DFT (r2SCAN) predicts that rhombohedral BeWN₂ (R3m) has a minimum directional electron effective mass of 0.65 m0, a largest principal value of the conduction-band effective mass tensor of 1.14 m0, a m*_DOS,e of 3.07 m0, an energy of the next band above the CBM at the same k-point, relative to the CBM of 0.99 eV, a smallest vertical gap to the next band up among states near the conduction band edge of 0.59 eV and a minimum eigenvalue of the hole effective-mass tensor of 0.35 m0. DFT (r2SCAN) predicts that Cd5Si5Sb2As8 (I-4) has a minimum directional electron effective mass of 0.07 m0, a largest principal value of the conduction-band effective mass tensor of 0.08 m0, a m*_DOS,e of 0.07 m0, an energy of the next band above the CBM at the same k-point, relative to the CBM of 0.46 eV, a smallest vertical gap to the next band up among states near the conduction band edge of 0.37 eV and an energy separation between the CBM and the opposite-spin conduction band edge of 0.00 eV. a calculation of effective masses (r²SCAN on LDA's structure, without spin-orbit coupling) predicts that hexagonal indium(II) telluride (P6₃/mmc) has a minimum directional electron effective mass of 0.23 m0, a largest principal value of the conduction-band effective mass tensor of 0.29 m0, a m*_DOS,e of 0.60 m0, an energy of the next band above the CBM at the same k-point, relative to the CBM of 0.58 eV, a smallest vertical gap to the next band up among states near the conduction band edge of 0.47 eV and a ⟨mh*⟩ of 0.25 m0. Experiment gives InTe (tetragonal, I4/mcm) an electron mass of 0.09 m_e and a hole mass of 0.26 m_e. DFT (PBEsol) predicts that trigonal Li₂HfN₂ (P3̄m1) has a minimum directional electron effective mass of 0.49 m0, a largest principal value of the conduction-band effective mass tensor of 2.77 m0, a m*_DOS,e of 2.43 m0, an energy of the next band above the CBM at the same k-point, relative to the CBM of 2.68 eV, a smallest vertical gap to the next band up among states near the conduction band edge of 2.48 eV and a minimum eigenvalue of the hole effective-mass tensor of 0.40 m0. DFT (PBE) predicts that tetragonal thallium monosulfide (I4/mcm) has a minimum directional electron effective mass of 0.27 m0, a largest principal value of the conduction-band effective mass tensor of 0.40 m0, a m*_DOS,e of 0.86 m0, an energy of the next band above the CBM at the same k-point, relative to the CBM of 1.31 eV, a smallest vertical gap to the next band up among states near the conduction band edge of 1.06 eV and a minimum eigenvalue of the hole effective-mass tensor of 0.55 m0. When it is measured, the electron mass is 0.07 m_e (tetragonal) and the hole mass is 0.11 m_e (tetragonal, density-of-states). DFT (r2SCAN) predicts that monoclinic dysprosium orthotantalate (P2/c) has a minimum directional electron effective mass of 1.26 m0, a largest principal value of the conduction-band effective mass tensor of 2.60 m0, a m*_DOS,e of 3.01 m0, an energy of the next band above the CBM at the same k-point, relative to the CBM of 0.54 eV, a smallest vertical gap to the next band up among states near the conduction band edge of 0.12 eV and an energy separation between the CBM and the opposite-spin conduction band edge of 0.00 eV.